matlockite-type CaClF / GGA-PBE / cell volume V (6 atoms) 106.2 Å³
Ca₂GeMgN (P4/mmm, tetragonal) / r2SCAN+SOC / volume of the conventional unit cell 98.62 Å³ / number of atoms in the cell 5
AsB₃In₂N₄ (Imm2, orthorhombic) / r2SCAN+D3(BJ) / unit-cell volume 229.2 Å³ / number of formula units Z 2
O₄SiSn (Pnc2, orthorhombic) / GGA-PBEsol / unit cell volume 117.6 Å³ / number of formula units Z 2
Ba2EuWO6 (R-3) / r²SCAN / cell volume V (hexagonal axes) 466.8 Å³ / number of atoms in the cell 30
LiNa₃O₂ (P1̄, triclinic) / LAK / cell volume 156.7 Å³ / number of formula units Z 2 / volume per atom 13.06 Å³
beta-N₄Si₃ / CHGNet 0.3.0 (machine-learned potential) / conventional cell volume (14 atoms) 149.1 Å³ / volume per atom 10.65 Å³
CdCu₂O₈V₂Zn (C2/m, monoclinic) / r²SCAN / cell volume 326.8 Å³ / number of formula units Z 2 / volume per atom 11.67 Å³
BaI₃Rb (Pnma, orthorhombic) / PET-OMAD-S+D3(BJ) (machine-learned potential) / conventional cell volume 828.4 Å³ / number of atoms in the cell 20 / volume per atom 41.42 Å³
InTe₃Th₄ (Im3̄m, cubic) / r2SCAN+rVV10 / volume of the unit cell (Z = 2) 458.6 Å³ / volume per atom 28.66 Å³
SnGeO4 (Cm) / r²SCAN / cell volume 298.1 Å³ / number of atoms in the cell 24
CPb3 (P-4m2) / GGA-PBEsol / unit-cell volume 107.6 Å³ / number of formula units Z 1